HSe (space group P41212) by SevenNet-l3i5+D3(BJ) (machine-learned potential) => unit cell volume (16 atoms) 256.1 Å³, volume per atom 16.01 Å³
hexagonal chromium disilicide by PBEsol => unit cell volume 104.3 Å³, number of formula units Z 3
CaNbRh2 (space group No. 123) by PBEsol => unit cell volume (4 atoms) 71.37 Å³
Al7As4Sb3 (space group No. 146) by HSE06 => unit cell volume (hexagonal axes, Z = 3) 1069 Å³
Al6TaW (space group No. 12) by r2SCAN => unit cell volume (16 atoms) 244.3 Å³, volume per atom 15.27 Å³
Ba3AsP (space group Cmmm) by r2SCAN+rVV10 => unit cell volume 765.4 Å³, number of atoms in the cell 20, volume per atom 38.27 Å³
wurtzite zinc selenide by RPBE => unit cell volume (Z = 2) 98.39 Å³
AgLaMg (space group No. 189) by BEEF-vdW => unit cell volume (Z = 3) 242.8 Å³
GaN3Sc2 (space group No. 164) by SevenNet-l3i5 (machine-learned potential) => unit cell volume (Z = 1) 65.66 Å³, volume per atom 10.94 Å³
BY (space group No. 63) by GAM => unit cell volume (8 atoms) 142.1 Å³, volume per atom 17.77 Å³
GeRu (space group No. 221) by r2SCAN => unit cell volume 27.38 Å³, number of formula units Z 1, volume per atom 13.69 Å³
Ta5V3N8 (space group Amm2) by HSE06 => unit cell volume (Z = 2) 312.4 Å³
GeSiO4 (space group F-43m) by PET-MAD-S 1.6 (machine-learned potential) => unit cell volume 448.5 Å³, number of atoms in the cell 24
CrO6ReSr (space group No. 149) by r2SCAN => unit cell volume 121.1 Å³, number of formula units Z 1, volume per atom 13.46 Å³
C13O2Sr2 (space group No. 150) by optB88-vdW => unit cell volume (Z = 4) 837.1 Å³, volume per atom 12.31 Å³
TlAlMo2O8 (thallium aluminum molybdate) (space group No. 164) by r2SCAN => unit cell volume 197.5 Å³, number of formula units Z 1